Calculated properties

| Crystal | Symmetry | Method | Result |
|---|---|---|---|
| Bi2FeGaO6 | P1 | Boltzmann equation in the hybrid HSE06 | share of the lattice thermal conductivity that is tunnelling between modes at 300 K by the Boltzmann equation in HSE06 19.78 %; mean width of the phonons, as a share of their frequency, in HSE06 at 300 K 5.2 % |
| CuSiON | Cmce | Boltzmann equation in the hybrid HSE06 | share of the lattice thermal conductivity that is tunnelling between modes at 300 K by the Boltzmann equation in HSE06 1.42 %; ratio of the best direction's lattice thermal conductivity to the worst's at 300 K by the Boltzmann equation in HSE06 1.54; lattice thermal conductivity in its worst direction at 300 K by the Boltzmann equation in HSE06 25.02 W/(m K); mean width of the phonons, as a share of their frequency, at 300 K by the Boltzmann equation in HSE06 0.72 %; mean lattice thermal conductivity in HSE06 at 300 K 33.4 W/(m K) |
| Mg3V2O8 | R-3m | Boltzmann equation in the hybrid HSE06 | share of the lattice thermal conductivity that is tunnelling between modes at 300 K by the Boltzmann equation in HSE06 7.14 %; ratio of the best direction's lattice thermal conductivity to the worst's at 300 K by the Boltzmann equation in HSE06 1.29; lattice thermal conductivity in HSE06 at 300 K in the worst direction 6.50 W/(m K); mean width of the phonons, as a share of their frequency, at 300 K by the Boltzmann equation in HSE06 1.88 %; mean lattice thermal conductivity at 300 K by the Boltzmann equation in HSE06 7.14 W/(m K) |